{"formula": "Ni2SbTe2", "sg": "No. 194", "case": "Ni vacancy migration, path: the easiest that leads in all three directions", "xc": "r2SCAN+rVV10 on a learned potential's paths", "migration barrier in all three directions [eV]": 1.87}
{"formula": "Rb3Ca2NpS6", "sg": "No. 12", "xc": "r2SCAN+rVV10", "energy above hull [meV/atom]": 18, "cohesive energy [eV/atom]": 4.39, "density [g/cm³]": 3.87, "formation energy with spin-orbit coupling [eV/atom]": -1.872}
{"formula": "Y3Mg2Ru", "sg": "No. 65", "xc": "r2SCAN", "interband ε2 (3 eV)": 9.8, "interband ε2 (5 eV)": 6.6}
{"formula": "Hf3Zr2Rh3", "sg": "No. 71", "xc": "r2SCAN", "mean Bader basin volume (Hf) [Å³]": 14.8, "mean Bader basin volume (Zr) [Å³]": 17.3, "mean Bader basin volume (Rh) [Å³]": 22.6}